Computed values

## Ag$_{2}$CdSe$_{3}$SnTe in Cm
N12 results
remark: without LO-TO splitting
maximum zone-center phonon frequency (no LO-TO splitting): 217 cm^-1

## LiNdP4O12 in C2/c, at 300 K
r²SCAN results
median phonon mean free path for heat conduction: 36 nm
median group speed of heat-conducting phonon modes: 3.0 km s⁻¹
thermal-conductivity-weighted median phonon lifetime: 11 ps

## MoNb$_{8}$V$_{2}$ in C2/m
r²SCAN results
shortest interatomic distance d$_{min}$: 2.688 Å

## BeNi$_{4}$Si(111) surface in C2/m, non-spin-polarized
r²SCAN results
surface energy γ: 2.35 J/m2